crystal, space group, case, functional, remark, result, experiment
HfTi3Mn4, P4/mmm, -, r²SCAN, -, unscreened intraband plasma energy 5.49 eV; smallest eigenvalue of the unscreened plasma frequency tensor 5.42 eV; energy of the lowest plasmon mode 17.16 eV; percentage of solar radiation absorbed by an opaque slab 42 %; fraction of daylight transmitted by a 10-nm-thick film 39 %; spectral width of the indefinite-permittivity range 0.00 eV, -
Ca3Si2O7, Ima2, -, r²SCAN, -, convex hull distance ΔE_hull 1 meV per atom; cohesive energy per atom 6.26 eV per atom; mass density 3.00 g cm⁻³, "density = 3.003 g/cm³ (kilchoanite, X-ray density)"
Ba2DyReO6, Fm-3m, -, r²SCAN, -, orbital-resolved DOS at EF for Ba 5d (eV⁻¹ per Ba atom) 0.081; orbital-resolved DOS at EF for Dy 5d (eV⁻¹ per Dy atom) 0.094; orbital-resolved DOS at EF for Re 5d (eV⁻¹ per Re atom) 2.35; orbital-resolved DOS at EF for O 2p (eV⁻¹ per O atom) 0.23, -
BaGdCuO2(BO3), P4bm, -, r2SCAN+U, -, Curie–Weiss temperature -13 K, -
HfTiO4, I41/a, "O self-interstitial, optimal growth conditions for forming the defect", r2SCAN with HSE06 band edges, -, formation energy (EF = Eg/2) 2.31 eV, -
α-TiNI, -, -, r2SCAN+rVV10, -, DOS-weighted average phonon frequency ωav 287 cm^-1; Debye temperature ΘD based on the mean phonon frequency ⟨ω⟩ 550 K; largest frequency gap in the phonon band structure 0 cm^-1; phonon zero-point energy EZP 53.3 meV per atom; specific heat cv at 298 K 0.326 J g⁻¹ K⁻¹, -
Ti3RuZn2, P4/mmm, "(110) face, 10.9 Å thick layer", r²SCAN, -, N(E) within ~0.2 eV of EF 0.814 states/eV per atom, -
AgInS2, P-4m2, -, AFQMC, -, cohesive energy per atom 3.432 eV per atom, -
FeRhAg, P4/nmm, -, r²SCAN, not the ground state, total magnetic moment per atom 1.14 μB per atom, -
VMoS4, P-6m2, -, r2SCAN+rVV10, -, interband ε2 at 0.5 eV 0.14; interband ε2 at 0.75 eV 0.74; interband ε2 at 1 eV 2.2; interband ε2 at 1.25 eV 2.4; interband ε2 at 1.5 eV 3.9; interband ε2 at 2 eV 7.7, -
zinc blende GaN, F-43m, N-on-Ga antisite, DD-RSH-CAM, -, acceptor ionization energy (1−/0) 2.51 eV; trap depth Ec − Et (1−/0) 0.91 eV, -
Tl2BrCl, P4/mmm, -, r2SCAN+rVV10, -, average net Bader charge per Tl atom 0.70 e; average net Bader charge per Br atom -0.66 e; average net Bader charge per Cl atom -0.74 e, -